Simulation summary

Within SCAN, FeCa2O3Cl [P4/nmm] (remark: other calculations of this phase find no net moment) is found to have a magnetic moment per formula unit of 4.77 μB.
CoRu [Pm] was studied in r2SCAN (remark: another spin order may be lower), where its net moment equals 1.90 μB per formula unit.
Within TPSS, HfVO4 [P-421m] (remark: another spin order may be lower) is found to have a net magnetic moment of 1.00 μB per formula unit.
AgBS2 [I-42d] was studied in r2SCAN, where its total spin moment equals 0.00 μB/formula unit.
RuOCl2 [Cmmm] was studied in PBE, where its net moment equals 0.00 μB/formula unit.
Within PBE, CoMnSr2O6 [Fm-3m] is found to have a magnetic moment per formula unit of 5.78 μB.
Within PBE, Cr3Te [Fm-3m] (remark: doubtful) is found to have a total spin moment of 0.00 μB per formula unit.
MoLi2NaO4 [P-42_1m] was studied in LDA, where its magnetic moment per formula unit equals 0.46 μB.
Within r2SCAN, CrScO3 [R3c] is found to have a net magnetic moment of 0.00 μB per formula unit.
δ3-MoN was studied in PBE, where its net moment equals 0.00 μB/formula unit.
Within WC, Co4Pd3Ni [Amm2] (remark: another spin order may be lower) is found to have a total magnetic moment of 8.76 μB per formula unit.
Within r2SCAN+rVV10, SnGe2I6 [Fdd2] is found to have a net moment of 0.00 μB per formula unit.
Within r2SCAN, MnSr3O5 [I4/mcm] is found to have a total magnetic moment per formula unit of 0.00 μB.
Mn3Se2S4 [Pbca] was studied in HSE06, where its magnetic moment per formula unit equals 0.00 μB.
K2Si2O5 [Cm] was studied in r2SCAN, where its magnetic moment per formula unit equals 0.00 μB.
Within LDA, Ta2NaRbO6 [R3m] is found to have a total spin moment of 0.00 μB/formula unit.
Within PBE, Pd2MgEu [Fm-3m] is found to have a magnetic moment per formula unit of 0.00 μB.
Rh2WTi3 [P-3m1] was studied in r2SCAN, where its magnetic moment per formula unit equals 0.00 μB.
CoCa3N3 [P6_3/m] was studied in r2SCAN (remark: the magnetic order is undecided), where its magnetic moment equals 0.00 μB per formula unit.
Li2WO4 [I41/amd] was studied in r2SCAN, where its total spin moment equals 0.00 μB/formula unit.
Within optPBE-vdW, TiErGe [P4/nmm] is found to have a net moment of 2.85 μB per formula unit.
BaLi2S2 [I4/mmm] was studied in r2SCAN+rVV10, where its magnetic moment equals 0.00 μB per formula unit.
Zn(OH)F [P21] was studied in r2SCAN, where its magnetic moment equals 0.00 μB/formula unit.
Within Hartree-Fock, CeBr3 [P6_3/m] is found to have a magnetic moment per formula unit of 1.0 μB.
Within r2SCAN, Mn2LiNI2 [I4mm] is found to have a total spin moment per formula unit of 0.00 μB.
LiCl3 [C2/m] was studied in r2SCAN+rVV10, where its net moment equals 0.00 μB/formula unit.
Al4Ir3Tc [Pmmm] was studied in r2SCAN (remark: the magnetic order is undecided), where its total spin moment per formula unit equals 0.75 μB.
Tc4CoAl2Ge [P4/mmm] was studied in r2SCAN (remark: the magnetic order is undecided), where its magnetic moment per formula unit equals 0.00 μB.
Within r2SCAN+rVV10, Mn2Li3AsTe2 [P4/nmm] is found to have a net moment of 0.00 μB/formula unit.
Within r2SCAN+rVV10, V3In2Cl8 [P6_3/mmc] (remark: the magnetic order is undecided) is found to have a magnetic moment of 0.00 μB per formula unit.
Sn9Ni8K14O32 [P1] was studied in r2SCAN+U, where its magnetic moment per formula unit equals 0.00 μB.
PrBr3 [Cmcm] was studied in B1WC (remark: another spin order may be lower), where its magnetic moment equals 2.0 μB per formula unit.